* La5Ni2As (space group P21/c): r2SCAN unit cell volume 870.1 Å³, number of atoms in the cell 32, volume per atom 27.19 Å³
* Au<sub>4</sub>HgP<sub>10</sub> (space group #160): r2SCAN unit cell volume (hexagonal axes) 873.0 Å³, number of formula units Z 3
* SnReS<sub>2</sub>Te<sub>2</sub> (space group #31): r2SCAN+D3(BJ) unit cell volume 296.7 Å³, number of formula units Z 2
* Cs3FeBr5 (space group I4/mcm): r2SCAN+U+rVV10 unit cell volume 1372 Å³, number of atoms in the cell 36, volume per atom 38.10 Å³
* ordered InSe<sub>0.5</sub>S<sub>0.5</sub> (space group #31): r2SCAN+rVV10 unit cell volume 201.9 Å³, number of atoms in the cell 8, volume per atom 25.24 Å³
* 2H-CuAlO2 (space group P63/mmc): r2SCAN unit cell volume (Z = 2) 79.20 Å³
* ordered CoGe<sub>0.25</sub>Si<sub>0.75</sub> (space group #146): PET-OMAD-S+D3(BJ) (machine-learned potential) unit cell volume (hexagonal axes) 253.1 Å³, number of atoms in the cell 24, volume per atom 10.55 Å³
* Sn2Pb2SeTe3 (space group Cmmm): r2SCAN unit cell volume 517.7 Å³, number of formula units Z 2, volume per atom 32.35 Å³
* PtPdGeSi (space group #26): MACE-MPA-0 (machine-learned potential) unit cell volume 126.2 Å³, number of formula units Z 2
* Bi<sub>2</sub>Te<sub>3</sub> (space group #62): HSE06+D3 unit cell volume 639.8 Å³, number of formula units Z 4, volume per atom 31.99 Å³
* cubic perovskite CsCdF₃: PBEsol unit cell volume 90.68 Å³, number of formula units Z 1
* ZnIn2SnSb4 (space group P-421m): r2SCAN+rVV10 unit cell volume (32 atoms) 1050 Å³
* Na<sub>2</sub>PdH<sub>4</sub> (space group #139): r2SCAN unit cell volume 181.0 Å³, number of atoms in the cell 14
* MgZnAl6 (space group Amm2): r2SCAN unit cell volume (16 atoms) 263.5 Å³
* Cu19As2 (space group P-3): r2SCAN unit cell volume (21 atoms) 250.3 Å³
* Nd<sub>2</sub>SbTe<sub>3</sub> (space group #11): r2SCAN+rVV10 unit cell volume (12 atoms) 361.8 Å³
* YbAgSb (space group #186): r2SCAN unit cell volume 146.2 Å³, number of formula units Z 2
* Cu (space group #225): PBE unit cell volume 47.55 Å³, number of atoms in the cell 4
* PbTeS<sub>4</sub> (space group #10): rev-vdW-DF2 unit cell volume (Z = 1) 141.8 Å³
* AgCu<sub>6</sub> (space group #12): EAM (force field) unit cell volume (14 atoms) 177.6 Å³, volume per atom 12.68 Å³
* Mg3Au (space group P63/mmc): PBEsol unit cell volume 158.8 Å³, number of formula units Z 2, volume per atom 19.85 Å³
* Ta2CoRu5 (space group I4/mmm): PBEsol unit cell volume 222.6 Å³, number of atoms in the cell 16
* Zn<sub>4</sub>STe<sub>3</sub> (space group #160): PBEsol+D3(BJ) unit cell volume (hexagonal axes) 595.6 Å³, number of formula units Z 3
* TaRh<sub>3</sub> (space group #166): MACE-MPA-0 (machine-learned potential) unit cell volume (hexagonal axes) 178.4 Å³, number of formula units Z 3